We ran r2SCAN on hexagonal HfSn6Ti6 (P6/mmm) and found that its Ti quadrupolar coupling magnitude is 23.8 MHz and its highest Ti NQR frequency is 4.97 MHz.
When tetragonal Al2TiZn (I4/mmm) is calculated with r2SCAN, the room-temperature resistivity is 18.5 μΩ-cm.
When rhombohedral ordered NiSe0.25Te0.75 (R3m) is calculated with rSCAN, the density of states within about 0.2 eV of the Fermi energy is 0.886 states/eV per atom.
We ran r2SCAN on monoclinic FeNiPd (C2/m) and found that its electronic DOS at the Fermi energy is 0.61 per eV per atom.
When TlFeW2O8 (P-3m1) is calculated with r²SCAN + spin-orbit coupling, the μ_orb of Fe (spins ∥ a) is 0.003 Bohr magnetons.
When a Si_{Ga}-F_{O} pair in monoclinic Ga2O3 is calculated with HSE06, the binding energy (positive means attraction) for (F_{O}–Si_{Ga})^{••} formed from F_{O}^{•} + Si_{Ga}^{•} is -0.72 eV.
When NiSn(BO3)2 (R-3) is calculated with r²SCAN+U, the elastic shear modulus is 92 GPa and the modulus of elasticity in tension is 236 GPa.
When monoclinic BiInPd4Sb2 (Cm) (Cm ordered phase) is calculated with HISS (remark: doubtful: it includes the strain energy of another functional's geometry), the energy per atom referenced to the Imm2 atomic arrangement is -7.150 meV/atom.
When La2ZrAu3Al4 (P-4m2) is calculated with r2SCAN, the V/N is 21.6 Å³/atom.
We ran r2SCAN on 99Ru Mössbauer spectroscopy of cubic PrRu4Sb12 (Im-3) and found that its Ru isomer shift δ (vs. Ru metal) is -0.50 mm/s, its signed quadrupole coupling constant (QCC) of Ru is 0.44 mm/s, its electric field gradient V_zz at Ru is 5.73 ×10²¹ V/m² and its Ru-site field-gradient asymmetry parameter is 0.00.
When Hf2Se3S (P-3m1) is calculated with r²SCAN+rVV10, the single-crystal elastic constant C11 is 132 GPa, the single-crystal elastic constant C12 is 25.6 GPa, the single-crystal elastic constant C13 is 8.3 GPa, the single-crystal elastic constant C33 is 36.2 GPa, the single-crystal elastic constant C44 is 10.5 GPa and the single-crystal elastic constant C14 is -3.1 GPa.
We ran r2SCAN on triclinic BaCaMgN4W (P-1) and found that its formation energy from the elements is -1.15 eV per atom.
When monoclinic AgAlSc4 (C2/m) is calculated with r2SCAN, the V/N is 21.5 Å³/atom.
When monoclinic Ag3Ga2LaO6 (C2/m) (uniaxial strain ε = -2% along [100]) is calculated with r²SCANh+SOC, the computed band gap is 2.14 eV.
When the (100) surface of YAgSn2S4 (P2/m) (ending in half a plane of AgSn over 2 S, from the bulk band edges) is calculated with r2SCAN, the surface ionization potential (IP) is 3.92 eV.
When tetragonal Ag2In4Zr (P4/mmm) is calculated with PBEsol, the V/N is 21.4 Å³/atom.